DFT results

BEEF-vdW predicts that Cu1 Ni2 Sn1 (P6$_{3}$/mmc, #194) has a unit cell volume of 117.1 Å³ and a number of atoms in the cell of 8. PBEsol gives C2 N3 Ti4 W1 (R3m, #160) a conventional cell volume (hexagonal axes) of 290.4 Å³ and a number of atoms in the cell of 30. EAM (force field) gives Al1 Cu2 Pt1 (R$\bar{3}$m, #166) (remark: doubtful: it relaxed to a cell whose proportions differ from the given one's by over 8%) a conventional cell volume (hexagonal axes, Z = 3) of 161.0 Å³. vdW-DF3-opt2 predicts that Mg1 Te4 Zn3 (P$\bar{4}$3m, #215) has a cell volume V of 238.8 Å³ and a number of atoms in the cell of 8. r2SCAN predicts that Ti5Ru3 (Im-3m) has a conventional cell volume (Z = 2) of 239.2 Å³. PBEsol gives Ge4 Li5 (Amm2, #38) a unit-cell volume of 281.3 Å³ and a number of atoms in the cell of 18. PBEsol predicts that Ba1 Rb2 Sn2 Te4 (C2/m, #12) has a volume of the unit cell of 694.4 Å³ and a number of formula units Z of 2. r2SCAN predicts that F6 Sr1 Zr1 (Cmme, #67) has a unit cell volume of 440.6 Å³, a number of atoms in the cell of 32 and a volume per atom of 13.77 Å³. r2SCAN+rVV10 predicts that Cs2 Sb2 Si1 (Pccn, #56) has a cell volume V (Z = 4) of 824.0 Å³. OFR2 gives TaNb2Si6 (C222) a volume of the unit cell of 259.4 Å³ and a number of atoms in the cell of 18. r2SCAN+SOC gives In2Al2N3As (Pm) a unit cell volume of 122.5 Å³, a number of formula units Z of 1 and a volume per atom of 15.32 Å³. HSE06 predicts that Cd1 Te1 (P6$_{3}$mc, #186) has a cell volume V (16 atoms) of 565.6 Å³. r2SCAN+rVV10 predicts that Bi5 In1 Nb3 (P6/mmm, #191) has a unit cell volume of 257.9 Å³ and a number of formula units Z of 1. PBEsol predicts that HoOF (R-3m) has a unit cell volume (hexagonal axes) of 232.0 Å³ and a number of atoms in the cell of 18. PBE gives Co1 Ni1 Pt1 Si6 (Imm2, #44) a volume of the conventional unit cell of 254.0 Å³ and a number of formula units Z of 2. MACE-MPA-0 (machine-learned potential) gives Mg3 O4 Zn1 (Pm$\bar{3}$m, #221) a volume of the conventional unit cell of 78.30 Å³ and a number of atoms in the cell of 8. r2SCAN+rVV10 predicts that Na3 Nd1 Se6 Tm2 (C2/m, #12) has a unit cell volume (24 atoms) of 604.6 Å³. r2SCAN predicts that double perovskite Ba$_{2}$MgMoO$_{6}$ has a volume of the unit cell (40 atoms) of 530.4 Å³. r2SCAN+rVV10 gives Cs1 La2 P1 S2 (P6$_{3}$/mmc, #194) a unit cell volume (12 atoms) of 368.4 Å³. r2SCAN gives Al1 Y1 (Cmcm, #63) a unit-cell volume of 204.6 Å³, a number of formula units Z of 4 and a volume per atom of 25.57 Å³. mBEEF gives Ca2 Cu2 Ge1 Si1 (P$\bar{6}$m2, #187) (remark: doubtful: it relaxed to a cell whose proportions differ from the given one's by over 8%) a unit cell volume of 124.8 Å³ and a number of formula units Z of 1. PBE gives diamond cubic Si (Fd$\bar{3}$m, #227) a unit cell volume of 163.5 Å³, a number of atoms in the cell of 8 and a volume per atom of 20.44 Å³. PBEsol predicts that AuSi4Sb2 (C2/m) has a conventional cell volume of 295.7 Å³ and a number of formula units Z of 2. r2SCAN+D3(BJ) gives Ca1 Mg1 P2 Se3 Te3 (P1, #1) a volume of the unit cell (10 atoms) of 285.2 Å³. r2SCAN+SOC gives Ba1 Ge3 Zn1 (I4mm, #107) a unit cell volume (10 atoms) of 225.6 Å³ and a volume per atom of 22.56 Å³. PBEsol predicts that As1 Ba2 Ge1 Pd6 (R$\bar{3}$m, #166) has a unit cell volume (hexagonal axes) of 635.2 Å³ and a number of formula units Z of 3. r2SCAN predicts that S2 Tl1 V1 (Amm2, #38) has a unit cell volume (Z = 2) of 158.6 Å³ and a volume per atom of 19.83 Å³. r2SCAN predicts that Li1 Zr4 (C2/m, #12) has a volume of the conventional unit cell (Z = 2) of 215.9 Å³. r2SCAN+U gives MoO(PO4) (P4/n) a unit cell volume of 164.4 Å³ and a number of formula units Z of 2. HISS predicts that Ag1 In1 Zn1 Zr1 (P4mm, #99) has a volume of the conventional unit cell (4 atoms) of 75.75 Å³. HSE06 gives Mo1 O6 Pb3 (Cmc2$_{1}$, #36) a volume of the conventional unit cell (Z = 4) of 770.4 Å³. PBE predicts that Er12 Fe2 In3 (I4/mmm, #139) has a unit-cell volume (34 atoms) of 902.4 Å³.